According to r2SCAN, a neutral vacant oxygen site (VO) in Y$_2$Cu$_2$O$_5$ in Pna2$_1$, No. 33 (lattice site 4a (0.12 0.35 0.16), μ_O at the O-rich limit) has a defect formation enthalpy ΔH$_f$ of 3.28 eV. At the r2SCAN level, a neutral vacant vanadium site ($\mathrm{Va_{V}}$) in cubic zirconium pyrovanadate in Pa$\bar{3}$, No. 205 (V-rich limit) shows a defect formation enthalpy ΔH$_f$ of 12.08 eV. At the HSE06 level, a neutral vacant gold site (VAu) in Ta$_3$Nb$_2$Au in P4/mmm, No. 123 (vs. pure elements, 24 atoms/cell) (remark: doubtful: it includes the strain energy of another functional's geometry) shows a defect formation enthalpy ΔH$_f$ of 2.29 eV. According to r2SCAN, a neutral vacant sulfur site (VS) (2-fold site) in In$_2$Ga$_3$P$_3$S$_3$ in Pm, No. 6 (vs. pure elements, 33 atoms/cell) has a defect formation enthalpy ΔH$_f$ of 1.36 eV. According to r²SCAN+SOC, a neutral vacant silicon site (VSi) (site 1 of 2) in TiMo$_2$Si$_2$C$_5$ in R3m, No. 160 (vs. pure elements, 40 atoms/cell) has a defect formation enthalpy ΔH$_f$ of 5.91 eV. According to WC, a neutral vacant gallium site (VGa) (next to 4 N) in Ga$_3$N$_2$As in P6$_3$mc, No. 186 (vs. pure elements, 48 atoms/cell) (remark: doubtful: it includes the strain energy of another functional's geometry) has a defect formation enthalpy ΔH$_f$ of 1.72 eV. According to r2SCAN, a neutral vacant rubidium site (VRb) in rubidium monouranate (Rb$_2$UO$_4$) in I4/mmm, No. 139 (vs. pure elements, 35 atoms/cell) (remark: doubtful: it includes the strain energy of another functional's geometry) has a defect formation enthalpy ΔH$_f$ of 4.27 eV. At the r²SCAN+rVV10 level, a neutral vacant gallium site (VGa) in ordered In$_{0.75}$Ga$_{0.25}$Sb in P$\bar{4}$3m, No. 215 (Ga-rich limit) shows a defect formation enthalpy ΔH$_f$ of 2.14 eV. According to r2SCAN, a neutral vacant niobium site (VNb) in ordered LiTa$_{0.5}$Nb$_{0.5}$O$_3$ in R3, No. 146 (Nb-rich limit) has a defect formation enthalpy ΔH$_f$ of 14.44 eV. According to MACE-MPA-0 (machine-learned potential), a neutral vacant oxygen site (VO) (site 4 of 4) in BaPbSn$_2$O$_6$ in Pmm2, No. 25 (vs. pure elements, 40 atoms/cell) has a defect formation enthalpy ΔH$_f$ of 3.98 eV. At the r2SCAN level, a neutral O vacancy in La6HfO12 in R-3 (site 18f at 0.04 0.23 0.4, O-rich) shows a defect formation enthalpy ΔH$_f$ of -0.62 eV. According to PBEsol, a neutral aluminum antisite on the indium site (AlIn) in ordered In$_{0.25}$Al$_{0.75}$As in P3m1, No. 156 (vs. pure elements, 32 atoms/cell) has a defect formation enthalpy ΔH$_f$ of -0.65 eV. According to r2SCAN, a neutral vacant molybdenum site (VMo) in C11b moly disilicide (Mo-rich limit) has a defect formation enthalpy ΔH$_f$ of 3.92 eV. According to optB88-vdW, a neutral Mg vacancy in MgZnSSe in P63mc (32-atom cell, from the pure elements) (remark: doubtful: it includes the strain energy of another functional's geometry) has a defect formation enthalpy ΔH$_f$ of 5.48 eV. At the BEEF-vdW level, a neutral fluorine interstitial ($\mathrm{F_{i}}$) in ordered Cs$_{1.5}$Rb$_{0.5}$KBi in P3m1, No. 156 (vs. pure elements, 32 atoms/cell) (remark: doubtful: it includes the strain energy of another functional's geometry) shows a defect formation enthalpy ΔH$_f$ of -4.84 eV. At the r2SCAN level, a neutral vacant beryllium site (VBe) in titanium dodecaberyllide (TiBe$_{12}$) in I4/mmm, No. 139 (8i, frac. coords. 0.35 0 0, μ_Be at the Be-rich limit) shows a defect formation enthalpy ΔH$_f$ of 1.69 eV. According to r2SCAN, a neutral vacant gold site (VAu) (10-fold site) in Au$_4$Ag$_7$ in P$\bar{6}$m2, No. 187 (33-atom supercell, Au-rich conditions) has a defect formation enthalpy ΔH$_f$ of 0.81 eV. According to PET-OMat-S (machine-learned potential), a neutral Zn interstitial in Hg2Zn3S4Se in I-4m2 (30-atom cell, from the pure elements) has a defect formation enthalpy ΔH$_f$ of 1.57 eV. At the r²SCAN+D3(BJ) level, a neutral Se-on-S antisite (site 1 of 2) in Se2S in P1 (36-atom cell, S-rich) shows a defect formation enthalpy ΔH$_f$ of 0.06 eV. According to PBEsol, a neutral F interstitial in AgTeF6 in Fm-3m (32-atom cell, from the pure elements) has a defect formation enthalpy ΔH$_f$ of 0.55 eV. At the HSE06 level, a neutral vacant calcium site (VCa) (next to 10 Ag and 8 Zn) in Ca$_2$Ag$_5$Zn$_5$ in Pmmm, No. 47 (vs. pure elements, 24 atoms/cell) (remark: doubtful: it includes the strain energy of another functional's geometry) shows a defect formation enthalpy ΔH$_f$ of 2.44 eV. At the r2SCAN level, a neutral vacant sulfur site (VS) in KPr(SO$_4$)$_2$ in P$\bar{1}$, No. 2 (2i, frac. coords. 0.28 0.8 0.95, μ_S at the S-rich limit) shows a defect formation enthalpy ΔH$_f$ of 9.25 eV. At the HSE06 level, a neutral vacant selenium site (VSe) (4-fold site) in CsGaSe$_2$ in C2, No. 5 (vs. pure elements, 32 atoms/cell) (remark: doubtful: it includes the strain energy of another functional's geometry) shows a defect formation enthalpy ΔH$_f$ of 2.53 eV. According to LDA, a neutral aluminum interstitial ($\mathrm{Al_{i}}$) in Al$_6$As$_5$Sb in C222, No. 21 (vs. pure elements, 24 atoms/cell) (remark: doubtful: it includes the strain energy of another functional's geometry) has a defect formation enthalpy ΔH$_f$ of 2.72 eV.